tetragonal Zn2AuPt (No. 123)
functional: DFT (PBE)
total moment μ_tot: 0.00 μB per formula unit

triclinic SbAsI4Br2 (No. 1)
functional: r²SCAN+rVV10
total magnetic moment: 0.00 μB/formula unit